Crystal; Space group; Functional; Result
TiW₃; No. 123; r2SCAN meta-GGA; "mean Bader charge on titanium atoms 1.22 e; mean Bader charge on tungsten atoms -0.41 e"
Zr₃V₂Ga₃; No. 193; r2SCAN meta-GGA; "mean Bader charge on zirconium atoms 1.12 e; mean Bader charge on vanadium atoms 0.62 e; mean Bader charge on gallium atoms -1.53 e"
Nb13Pd3; Amm2; r2SCAN meta-GGA; "mean Bader charge on niobium atoms 0.26 e; mean Bader charge on palladium atoms -1.14 e"
LiNi₂Si; No. 225; r2SCAN meta-GGA; "mean Bader charge on lithium atoms 0.83 e; mean Bader charge on nickel atoms -0.47 e; mean Bader charge on silicon atoms 0.12 e"
CsRb₂Tl₃Br₆; No. 12; r²SCAN+rVV10; "mean Bader charge on cesium atoms 0.82 e; mean Bader charge on rubidium atoms 0.84 e; mean Bader charge on thallium atoms 0.68 e; mean Bader charge on bromine atoms -0.75 e"
FeNiRh4Al2; P4/mmm; r2SCAN meta-GGA; "mean Bader charge on iron atoms 0.75 e; mean Bader charge on nickel atoms 0.23 e; mean Bader charge on rhodium atoms -1.24 e; mean Bader charge on aluminum atoms 2.00 e"
Tb₂OsB₆; No. 55; r2SCAN meta-GGA; "mean Bader charge on terbium atoms 1.63 e; mean Bader charge on osmium atoms -0.12 e; mean Bader charge on boron atoms -0.52 e"
Ag₁₂Te₆Se; No. 148; r2SCAN meta-GGA; "mean Bader charge on silver atoms 0.19 e; mean Bader charge on tellurium atoms -0.28 e; mean Bader charge on selenium atoms -0.63 e"
MnP2O6; C2/c; r²SCAN+U; "mean Bader charge on manganese atoms 1.64 e; mean Bader charge on phosphorus atoms 3.88 e; mean Bader charge on oxygen atoms -1.57 e"
Fe₆Ge₂Si; No. 189; r2SCAN meta-GGA; "mean Bader charge on iron atoms 0.17 e; mean Bader charge on germanium atoms -0.47 e; mean Bader charge on silicon atoms -0.07 e"
Mg2PdAu4; I4/mmm; r2SCAN meta-GGA; "mean Bader charge on magnesium atoms 1.62 e; mean Bader charge on palladium atoms -0.53 e; mean Bader charge on gold atoms -0.67 e"
Tl2Rh2USe6; C2/m; r²SCAN+rVV10; "mean Bader charge on thallium atoms 0.54 e; mean Bader charge on rhodium atoms 0.31 e; mean Bader charge on uranium atoms 1.91 e; mean Bader charge on selenium atoms -0.60 e"